Au₃Ba₂Ge₄Pd (space group No. 115) by r2SCAN => occupation n_5p per Ba atom 6.0, occupied Ba 5p band center relative to the Fermi level -13.41 eV, occupation n_4d per Pd atom 9.3, occupied Pd 4d band center relative to the Fermi level -3.04 eV, occupation n_5d per Au atom 9.6, occupied Au 5d band center relative to the Fermi level -5.06 eV
Nb9PdAs7 (space group P-6) by r2SCAN => occupation n_4p per As atom 3.5, occupied As 4p band center relative to the Fermi level -4.50 eV
Cl₆KW (space group No. 15) by r²SCAN+U+rVV10 => occupation n_3p per K atom 6.0, occupied K 3p band center relative to the valence band maximum -12.38 eV, occupation n_5d per W atom 4.1, occupation n_3p per Cl atom 5.4, occupied Cl 3p band center relative to the valence band maximum -2.50 eV
CsS₄SbSi (space group No. 11) by r²SCAN+rVV10 => occupation n_3p per S atom 4.7, occupied S 3p band center relative to the valence band maximum -2.29 eV
C34H30N4O12 (space group P-1) by r²SCAN+rVV10 => occupation n_2p per N atom 3.5, occupied N 2p band center relative to the valence band maximum -4.30 eV
As₂BaNbRh (space group No. 119) by r2SCAN => occupation n_5p per Ba atom 6.0, occupied Ba 5p band center relative to the Fermi level -14.44 eV, occupation n_4d per Nb atom 4.3, occupied Nb 4d band center relative to the Fermi level -2.93 eV, occupation n_4d per Rh atom 8.4, occupied Rh 4d band center relative to the Fermi level -2.76 eV
LaNi2Cu10 (space group Fmmm) by r2SCAN => occupation n_3d per Cu atom 9.8, occupied Cu 3d band center relative to the Fermi level -3.05 eV
Bi₂Se₂Te (space group No. 71) by r²SCAN+rVV10 => occupation n_6s per Bi atom 1.9, occupied Bi 6s band center relative to the valence band maximum -10.61 eV, occupation n_6p per Bi atom 2.4, occupation n_5s per Te atom 1.8, occupied Te 5s band center relative to the valence band maximum -10.22 eV, occupation n_5p per Te atom 4.5
CeMn₃O₁₂Ra₄ (space group No. 166) by r²SCAN+U => occupation n_2p per O atom 5.0, occupied O 2p band center relative to the valence band maximum -1.87 eV
AuMg₃Pt₂Sc₃ (space group No. 189) by r2SCAN => occupation n_3d per Sc atom 1.9, occupied Sc 3d band center relative to the Fermi level -2.06 eV, occupation n_5d per Pt atom 9.2, occupied Pt 5d band center relative to the Fermi level -3.64 eV, occupation n_5d per Au atom 9.7, occupied Au 5d band center relative to the Fermi level -5.60 eV
S₆Sr₂UV (space group No. 2) by r2SCAN => occupation n_6d per U atom 2.8, occupation n_5f per U atom 2.9, occupied U 5f band center relative to the valence band maximum -1.29 eV, occupation n_3d per V atom 3.6, occupied V 3d band center relative to the valence band maximum -2.15 eV, occupation n_3p per S atom 4.8
Mo₂O₁₁Se₂Sr (space group No. 2) by r²SCAN+rVV10 => occupation n_4d per Mo atom 3.4, occupied Mo 4d band center relative to the valence band maximum -4.08 eV, occupation n_4p per Se atom 2.1, occupied Se 4p band center relative to the valence band maximum -4.70 eV, occupation n_2p per O atom 4.8, occupied O 2p band center relative to the valence band maximum -2.53 eV
As₂Ga₂K₂O₇ (space group No. 164) by r2SCAN => occupation n_4s per As atom 1.3, occupied As 4s band center relative to the valence band maximum -6.58 eV, occupation n_4p per As atom 1.7, occupied As 4p band center relative to the valence band maximum -3.23 eV, occupation n_2p per O atom 5.0, occupied O 2p band center relative to the valence band maximum -2.37 eV
TaNb2Ga2 (space group P4/mbm) by r2SCAN => occupation n_5d per Ta atom 3.9, occupied Ta 5d band center relative to the Fermi level -1.76 eV, occupation n_4d per Nb atom 4.3, occupied Nb 4d band center relative to the Fermi level -2.01 eV, occupation n_4s per Ga atom 1.0, occupied Ga 4s band center relative to the Fermi level -7.24 eV
AgIn₂Sr₂ (space group No. 12) by r2SCAN => occupation n_4d per Ag atom 9.8, occupied Ag 4d band center relative to the Fermi level -4.86 eV, occupation n_5s per In atom 1.5, occupied In 5s band center relative to the Fermi level -5.33 eV, occupation n_5p per In atom 2.8, occupied In 5p band center relative to the Fermi level -1.48 eV
CsTiBr3 (space group C2/m) by r²SCAN+U+rVV10 => occupation n_5p per Cs atom 6.0, occupied Cs 5p band center relative to the valence band maximum -8.84 eV, occupation n_3d per Ti atom 2.7, occupied Ti 3d band center relative to the valence band maximum -1.40 eV, occupation n_4p per Br atom 5.6, occupied Br 4p band center relative to the valence band maximum -3.66 eV
Pb₂Rb₂Se₆U (space group No. 12) by r²SCAN+rVV10 => occupation n_5f per U atom 2.8, occupied U 5f band center relative to the valence band maximum -0.96 eV, occupation n_4p per Se atom 4.5, occupied Se 4p band center relative to the valence band maximum -1.62 eV
Cu₅InSc₁₂ (space group No. 71) by r2SCAN => occupation n_5p per In atom 3.2, occupied In 5p band center relative to the Fermi level -1.83 eV
In₃ScZr₁₂ (space group No. 123) by r2SCAN => occupation n_5p per In atom 2.5, occupied In 5p band center relative to the Fermi level -2.33 eV
GaSc₄Zn (space group No. 12) by r2SCAN => occupation n_4p per Ga atom 2.8, occupied Ga 4p band center relative to the Fermi level -2.12 eV
BiGe₄Te₅ (space group No. 71) by r²SCAN+rVV10 => occupation n_6s per Bi atom 1.9, occupied Bi 6s band center relative to the Fermi level -11.48 eV, occupation n_6p per Bi atom 2.8, occupied Bi 6p band center relative to the Fermi level -3.88 eV, occupation n_4s per Ge atom 1.9, occupied Ge 4s band center relative to the Fermi level -7.95 eV
CoTi₂W (space group No. 123) by r2SCAN => occupation n_3d per Ti atom 2.9, occupied Ti 3d band center relative to the Fermi level -1.85 eV, occupation n_5d per W atom 5.2, occupied W 5d band center relative to the Fermi level -1.97 eV, occupation n_3d per Co atom 7.8, occupied Co 3d band center relative to the Fermi level -2.26 eV
SrCaNiSi (space group R3m) by r²SCAN+rVV10 => occupation n_3d per Ni atom 9.0, occupied Ni 3d band center relative to the Fermi level -1.86 eV, occupation n_3p per Si atom 3.8, occupied Si 3p band center relative to the Fermi level -2.43 eV
La₆ScY₅ (space group No. 71) by r2SCAN => occupation n_5d per La atom 2.5, occupied La 5d band center relative to the Fermi level -0.90 eV, occupation n_4f per La atom 0.1, occupation n_4d per Y atom 1.9, occupied Y 4d band center relative to the Fermi level -0.79 eV